DFT results

Within DFT-r2SCAN, Cu₂Ni₃Co₃ (Pmn2₁) is found to have a net spin moment of 0.9 μ_B/atom. Within r2SCAN+U, Li2PuMo2O10 (P-1) is found to have a net spin moment of 0.1 μ_B/atom. Within v2-sregTM, RbLi2CrO4 (I-42m) (spins ferromagnetic) is found to have a net spin moment of 0.1 μ_B/atom. Sn₂Zn₂As₃P (C2) was studied in DFT-r2SCAN, where its net spin moment equals 0.0 μ_B/atom. K4Te3S3 (P1) was studied in r2SCAN+rVV10, where its net spin moment equals 0.0 μ_B/atom. Within r2SCAN+rVV10, Bi₂ClF₅ (P2₁/m) is found to have a net spin moment of 0.0 μ_B/atom. Within r2SCAN+rVV10, Hf₁₅Sc₁₃N₂₉ (P1) is found to have a net spin moment of 0.0 μ_B/atom. V₂NaCsBr₈ (R3̄) was studied in r2SCAN+U+rVV10, where its net spin moment equals 0.3 μ_B/atom. Within DFT-PBEsol, Cr₂U₂C₃ (C2/m) is found to have a net spin moment of 0.0 μ_B/atom. Within LDA+U, H₄NiO₂Br₂ (C2/m) is found to have a net spin moment of 0.2 μ_B/atom. Tc₂NiSr₃O₉ (P3̄m1) was studied in r2SCAN+U, where its net spin moment equals 0.0 μ_B/atom. Within r2SCAN+rVV10, V4SiSe4S4 (F-43m) (remark: the magnetic order is undecided) is found to have a net spin moment of 0.0 μ_B/atom. Within DFT-r2SCAN, ZnMn₄C₂P (P6̄m2) is found to have a net spin moment of 0.1 μ_B/atom. RhMn₃Sc₂Si₄ (P4̄m2) was studied in DFT-r2SCAN, where its net spin moment equals 0.1 μ_B/atom. Cs3Ba2UTe6 (C2/m) was studied in r2SCAN+rVV10, where its net spin moment equals 0.0 μ_B/atom. Ni₂Co₃ (R3̄m) was studied in DFT (LDA), where its net spin moment equals 1.2 μ_B/atom. Experiment gives Co0.6Ni0.4 (alloy, Fm-3m) a saturation moment per atom of 1.33 μB.